| Compound | Symmetry | Method | Plasma frequency [eV] | Rms Fermi velocity [×10⁵ m/s] | Resistivity times mean free path [×10⁻¹⁶ Ω m²] | Lowest plasma frequency [eV] | Highest plasma frequency [eV] | Resistivity times mean free path along best axis [×10⁻¹⁶ Ω m²] |
|---|---|---|---|---|---|---|---|---|
| Y5NS4 | I4/mmm | r2SCAN meta-GGA | 4.99 | 7.43 | 15.3 | 3.70 | 5.52 | 12.7 |
| Ag₅In₄ | P-1 | r2SCAN meta-GGA | 7.37 | 11.3 | 10.8 | 6.41 | 8.02 | 9.18 |
| LaNiSn | C2/m | r2SCAN meta-GGA | 3.38 | 3.81 | 17.6 | 3.25 | 3.55 | 15.7 |
| CaFe2AsP | I4mm | r2SCAN meta-GGA | 1.32 | 2.83 | 91.0 | 1.19 | 1.54 | 86.1 |
| Ge₂Ir₃Sr | P6/mmm | r2SCAN meta-GGA | 5.65 | 7.44 | 12.6 | 3.17 | 8.70 | 5.82 |
| GaMn₈V₃ | P3m1 | r2SCAN meta-GGA | 1.91 | 1.55 | 28.4 | 1.28 | 2.15 | 23.2 |
| GdMgPd | P-62m | r2SCAN meta-GGA | 3.30 | 3.70 | 18.5 | 2.81 | 4.12 | 12.2 |
| Pd₃Pt₁₂W | P4/mmm | r2SCAN meta-GGA | 4.05 | 2.76 | 9.97 | 2.47 | 4.64 | 7.91 |
| ScSn2 | I41/amd | r2SCAN meta-GGA | 4.12 | 5.50 | 17.5 | 2.80 | 4.64 | 13.9 |
| RhSnSr | C2/m | r2SCAN meta-GGA | 3.03 | 4.79 | 27.5 | 1.37 | 4.66 | 12.5 |
| AlB₂MnV | Amm2 | r2SCAN meta-GGA | 2.55 | 2.12 | 19.0 | 1.50 | 3.07 | 14.6 |
| CrIrO₄ | I4₁md | r2SCAN+U | 1.26 | 1.42 | 48.1 | 1.06 | 1.35 | 43.5 |